Calculated properties

[HSE] Pb2SnMgTeS3 (P-1) (remark: doubtful: the cell and its end members may not have kept one structure): enthalpy of mixing ΔH_mix from the C2/m end members Pb2SnMgTe4 and Pb2SnMgS4 = 46.05 meV atom⁻¹